Mg2P2Se6 (C2/m) (at 300 K) was studied in r²SCAN+rVV10, where its a-axis lattice thermal conductivity equals 7.5 W/mK, its b-direction phonon thermal conductivity k_ph equals 6.8 W/mK and its phonon thermal conductivity parallel to c equals 2.0 W/mK. C8H7BF3K (Pca21) was studied in r²SCAN+rVV10, where its in-plane electron mass equals 2.5 m_0, its electron DOS effective mass equals 3.0 m_0, its effective conduction band density of states (300 K) equals 1.3e+20 per cm³, its energy of the next conduction band above the lowest one equals 0.07 eV, its m_h equals 30 m_0 and its hole eff. mass (in-plane) equals 20 m_0.